Calculated properties

Q: What does r2SCAN give for Br vacancy migration in CsCl-type cesium bromide (charge state +1) (remark: not checked against measurements)?
A: The migration barrier for a nearest-neighbor hop of 4.33 Å is 0.35 eV.

Task: estimate the r2SCAN result for Ca diffusing interstitially in zinc-blende boron arsenide (charge state +2).
Answer: migration barrier for 3D diffusion 2.30 eV

Task: estimate the r²SCAN on a learned potential's paths result for Li diffusing interstitially in beta-lithium orthotantalate (ion charge: 1, path: the easiest).
Answer: migration barrier 0.36 eV

Task: estimate the r²SCAN on a learned potential's paths result for Ag migration by the vacancy mechanism in AgB4O6F (space group C2) (charge: 1, path: the easiest).
Answer: migration barrier 0.71 eV

Q: What does HSE06 give for H diffusing interstitially in ordered ferroelectric HZO (charge state -1)?
A: The migration barrier E$_{m}$ in the [0 0 1] direction is 0.81 eV.

Q: What does r2SCAN give for the As–vacancy pair moving on the C sublattice in diamond-cubic carbon (charge state -1) (remark: r2SCAN's barrier changed by -0.77 eV from the smaller supercell to the larger, so it may not be converged in the cell's size)?
A: The migration barrier for 3D diffusion is 8.46 eV and the highest transition-state energy among solute hops is 8.46 eV.

Task: estimate the RPA+ on r²SCAN's orbitals result for vanadium diffusing interstitially in monoclinic hafnium oxide (charge state +2, unpaired electrons: 3) (remark: this method missed its lab check).
Answer: activation energy for migration along [1 0 1] 2.79 eV

Task: estimate the RPA+ on HSE06's orbitals result for Be diffusing interstitially in β-gallium oxide (charge state +2) (remark: this method missed its lab check).
Answer: activation energy for migration along [0 1 0] 0.85 eV

Task: estimate the r2SCAN result for B migration by the interstitial mechanism in GaSb (zinc-blende, charge +1).
Answer: activation energy for 3D migration 0.76 eV

Q: What does r2SCAN give for the F–vacancy pair moving on the O sublattice in zinc oxide (charge state +1)?
A: The migration energy for two-dimensional diffusion in the (0 0 1) plane is 2.32 eV, the highest transition-state energy among solute hops is 2.30 eV and the activation barrier for 3D migration (upper bound) is 2.73 eV.

Q: What does r²SCAN on a learned potential's paths give for Li vacancy migration in cation-ordered rock-salt lithium orthoniobate (ion charge: 1, path: the easiest)?
A: The migration barrier is 0.54 eV.

Q: What does r2SCAN give for Cl migration by the vacancy mechanism in SnO2 (rutile, on O's site, paired with a vacancy of O, charge +1) (remark: The lowest form has the vacancy as far from the guest as the definition allows, so they may repel, and be kept together only by the definition; this method missed its lab check)?
A: The activation energy for migration along [0 0 1] is 3.62 eV.

Task: estimate the r2SCAN result for Sn migration by the vacancy mechanism in AlAs (zinc-blende, on Al's site, paired with a vacancy of Al, charge -2) (remark: this method missed its lab check).
Answer: activation energy for 3D migration 1.97 eV

Task: estimate the HSE06 result for O diffusing interstitially in zinc-blende ZnS (charge state 0).
Answer: migration barrier for 3D diffusion 1.69 eV

Q: What does r²SCAN on a learned potential's paths give for Hf vacancy migration in tetragonal Hf$_{3}$GeO$_{8}$ (space group I$\bar{4}$2m) (ion charge: 4, path: the easiest)?
A: The migration barrier is 2.87 eV.

Task: estimate the RPA+ on r²SCAN's orbitals result for Cu diffusing interstitially in anatase titanium dioxide (charge state +2, unpaired electrons: 1) (remark: this method missed its lab check).
Answer: activation energy for 3D migration 0.96 eV

Task: estimate the HSE06 on a learned potential's paths result for Cu vacancy migration in tetragonal Cu$_{2}$MgGeSe$_{4}$ (space group I$\bar{4}$2m) (ion charge: 1, path: the easiest).
Answer: migration barrier 0.97 eV

Task: estimate the RPA+ on HSE06's orbitals result for the As–vacancy pair moving on the Si sublattice in 3C-silicon carbide (charge state 0, unpaired electrons: 1) (remark: In earlier runs, with structures that HSE06 relaxed itself, its barrier was 4.90 eV, so r2SCAN's may not suit this or the later methods; The program warned of lost_moment; this method missed its lab check).
Answer: activation energy for 3D migration 4.91 eV

Task: estimate the r²SCAN+rVV10 on a learned potential's paths result for Cd vacancy migration in wurtzite cadmium sulfide (ion charge: 2, path: the easiest).
Answer: migration barrier 0.78 eV

Q: What does RPA+ on HSE06's orbitals give for Zr diffusing interstitially in gallium nitride (charge state +2) (remark: this method missed its lab check)?
A: The barrier height for (0 0 1) in-plane migration is 1.63 eV.

Task: estimate the r2SCAN result for Fe diffusing interstitially in α-quartz silica (charge state +2, unpaired electrons: 4).
Answer: migration barrier E$_{m}$ in the [0 0 1] direction 0.09 eV and activation barrier for 3D migration (upper bound) 1.35 eV

Q: What does HSE06 on a learned potential's paths give for Cd vacancy migration in cubic HgCd$_{7}$Te$_{8}$ (space group F$\bar{4}$3m) (ion charge: 2, path: the easiest)?
A: The migration barrier is 1.10 eV.

Task: estimate the r2SCAN result for Na diffusing interstitially in ordered zinc-blende InGaAs$_{2}$ (charge state +1).
Answer: migration energy for two-dimensional diffusion in the (0 0 1) plane 0.81 eV and activation barrier for 3D migration (upper bound) 0.95 eV

Q: What does CCSD(T) embedded in RPA+ give for C diffusing interstitially in corundum alumina (charge state -2) (remark: this method missed its lab check)?
A: The activation energy for 3D migration is 2.20 eV.

Task: estimate the r2SCAN result for Au diffusing interstitially in hexagonal boron nitride (charge state -1).
Answer: migration energy for two-dimensional diffusion in the (0 0 1) plane 0.27 eV

Task: estimate the HSE06 result for H migration by the interstitial mechanism in GeO2 (space group P3121) (α-quartz, charge +1).
Answer: migration barrier for 3D diffusion 0.31 eV